ThRuSb2 in P4/nmm, No. 129 was studied in r2SCAN meta-GGA, where its density of states at the Fermi energy including spin-orbit interaction equals 0.45 per eV per atom.
Within r2SCAN meta-GGA, UIr2Si2 in P4/nmm is found to have a density of states at the Fermi energy including spin-orbit interaction of 0.73 per eV per atom.
Pd4Pt4Te in I4/mmm, No. 139 was studied in r2SCAN meta-GGA, where its density of states at the Fermi energy including spin-orbit interaction equals 0.90 per eV per atom.
Ta2VRh in Ama2 was studied in r2SCAN meta-GGA, where its density of states at the Fermi energy including spin-orbit interaction equals 0.48 per eV per atom and its E_coh (SOC) equals 6.56 eV/atom.